Computed values

Calculations on IrLaSbO6 (P312) with r2SCAN meta-GGA yield a total magnetic moment of 1.00 μB/formula unit.
Calculations on Pt2SeO5 (P-1) with r2SCAN+rVV10 yield a net moment of 0.00 μB/formula unit.
With r2SCAN meta-GGA, we obtain for Sc2B (P-3m1) (remark: the magnetic order is undecided) a net moment of 0.60 μB/formula unit.
With GGA-PBEsol, we obtain for NiRh3 (Fmmm) (remark: doubtful: it relaxed to a cell whose proportions differ from the given one's by over 8%; another spin order may be lower) a net moment of 0.86 μB per formula unit.
Calculations on α-P4S3 (Pnma) with r2SCAN+rVV10 yield a total magnetic moment of 0.00 μB/formula unit.
With r2SCAN+U, we obtain for MoHf2O6 (P-1) (remark: the magnetic order is undecided) a net moment per formula unit of 2.00 μB.
Calculations on Co6SiGe2 (P-62m) with optB88-vdW (remark: another spin order may be lower) yield a magnetic moment per formula unit of 5.23 μB.
With r2SCAN+U, we obtain for Mn2CaRb3F9 (P-3m1) a magnetic moment of 0.00 μB per formula unit.
With GGA-PBEsol, we obtain for Re2B3 (P-3m1) a total magnetic moment of 0.00 μB per formula unit.
Calculations on MgNaH2 (P4/mmm) with r2SCAN meta-GGA yield a magnetic moment of 0.31 μB/formula unit.
Calculations on SnMo2W11V3As (I4mm) with r2SCAN meta-GGA yield a net magnetic moment per formula unit of 0.00 μB.
Calculations on NiTlCsF6 (Imma) with r2SCAN+U yield a total magnetic moment of 0.00 μB/formula unit.
With r2SCAN meta-GGA, we obtain for Zr2SrO5 (Cmcm) a net magnetic moment per formula unit of 0.00 μB.
Calculations on K3In2As3 (Cmce) with r2SCAN+rVV10 yield a total spin moment per formula unit of 0.00 μB.
With r2SCAN+rVV10, we obtain for Ga2HfS4 (P3m1) a magnetic moment per formula unit of 0.00 μB.
With r2SCAN+rVV10, we obtain for LuAsSe (Pnma) a magnetic moment per formula unit of 0.00 μB.
Calculations on RhTi2Zr (Immm) with r2SCAN meta-GGA yield a net magnetic moment of 0.00 μB/formula unit.
With r2SCAN+rVV10, we obtain for In2Te3Se2 (Cm) a net magnetic moment of 0.00 μB per formula unit.
With r2SCAN+rVV10, we obtain for Cu3SbS4 (Pmn21) a total magnetic moment of 0.00 μB/formula unit.
With r2SCAN+U+rVV10, we obtain for OsCu2RbCl8 (P-1) a net moment of 3.0 μB per formula unit.
Calculations on Cu2Y2O5 (Pm) with r2SCAN+U yield a magnetic moment of 0.00 μB per formula unit.
With PBEsol+U+SOC, we obtain for AgErTe2 (P-421m) (remark: other calculations of this phase find no net moment) a total magnetic moment per formula unit of 2.85 μB.
With r2SCAN+rVV10, we obtain for Au3AsS3 (P-3m1) a net magnetic moment of 0.00 μB/formula unit.
Calculations on beta-PtO2 with r2SCAN+U yield a net magnetic moment per formula unit of 0.00 μB.
With r2SCAN+rVV10, we obtain for BiCsF6 (Fm-3m) a net magnetic moment per formula unit of 0.00 μB.
Calculations on TaKO2 (P63/mmc) with r2SCAN meta-GGA yield a net magnetic moment per formula unit of 0.00 μB.
Calculations on VBaF6 (R-3) with PBEsol+U (remark: another spin order may be lower) yield a total magnetic moment of 1.00 μB/formula unit.
Calculations on Pb3Sb2Te6 (C2/m) with r2SCAN+rVV10 yield a net magnetic moment of 0.00 μB per formula unit.
Calculations on InAlSeS2 (Cmc21) with r2SCAN+rVV10 yield a net magnetic moment per formula unit of 0.00 μB.
Calculations on Ni4FeMn3 (P4/mmm) with GGA-PBEsol (remark: doubtful: a reported test of magnetic order or of stability may not show what is said of it; another spin order may be lower) yield a total magnetic moment per formula unit of 16.13 μB.
With DFT-LDA, we obtain for PbAgCe (P63mc) (remark: other calculations of this phase find no net moment) a net magnetic moment per formula unit of 0.97 μB.
With r2SCAN meta-GGA, we obtain for Hf2SiN4 (Pnma) a net magnetic moment of 0.00 μB per formula unit.